Calculated properties

Hf2ZrVZn2Ga2 (C222); PBEsol+DMFT; γ_el: 22.424 mJ/(mol K²)
FeGa₄Al (I4/mcm, no. 140), uniaxial strain ε = +2% along [110]; PBEsol+DMFT; γ_el: 15.792 mJ/(mol K²)
WTi₂IrO₈ (Cmm2, no. 35), at 20 GPa; PBEsol+DMFT; γ_el: 7.09 mJ/(mol K²)
RhSb₃Se₃S₅ (Cm, no. 8); PBEsol+DMFT; γ_el: 12.29 mJ/(mol K²)
PdO₂F₅ (P1, no. 1), uniaxial strain ε = +1.2% along [001]; PBEsol+DMFT; γ_el: 37.768 mJ/(mol K²)
ScCoP (Pnma, no. 62); PBEsol+DMFT; γ_el: 7.455 mJ/(mol K²)
Co3Si (I4/mcm), (101) surface, 4.0 Å film; PBEsol+DMFT; γ_el: 72.96 mJ/(mol K²)
BaMoSe₃ (P6₃/mmc, no. 194), at 1 GPa; PBEsol+DMFT; γ_el: 55.10 mJ/(mol K²)
NbRh2Al (Fm-3m); PBEsol+DMFT; γ_el: 15.516 mJ/(mol K²)
Mo2SiGe (Pmmm); PBEsol+DMFT; γ_el: 8.808 mJ/(mol K²)
NiCu (Amm2), on the lattice of RhCu; PBEsol+DMFT; γ_el: 16.408 mJ/(mol K²)
Mn₃Ge (Pm3̄n, no. 223); PBEsol+DMFT; γ_el: 46.92 mJ/(mol K²); vs measured: Mn3Ge (phase not stated): Sommerfeld coefficient 22.48 mJ/(mol K²) (single crystal, fit over 2-15 K, low-temperature specific heat)
La₂Co₄Sb₃As (Amm2, no. 38); PBEsol+DMFT; γ_el: 83.81 mJ/(mol K²)
Nb₂MoCo (P4/mmm, no. 123), uniaxial strain ε = +2.4% along [001]; PBEsol+DMFT; γ_el: 15.136 mJ/(mol K²)
Ni₇Ge (P6̄m2, no. 187), +2.4% isotropic strain within the (0001) plane; PBEsol+DMFT; γ_el: 106.80 mJ/(mol K²)
YTiInGa (F4̄3m, no. 216); PBEsol+DMFT (remark: not the ground state); γ_el: 25.144 mJ/(mol K²)